Simulation summary

Task: estimate the HSE06 result for SnKH (Ama2) (ε$_{biax}$ = -3% in the (001) plane, all other strains zero).
Answer: softest optical mode frequency at q = 0 (negative if unstable) -31.00 cm-1

Q: What does PET-OMat-S+D3(BJ) (machine-learned potential) give for Cd2Pb2SnS5 (R3m) (on the lattice of Mg2Pb2SnS5)?
A: The softest optical mode frequency at q = 0 (negative if unstable) is 40.55 cm-1.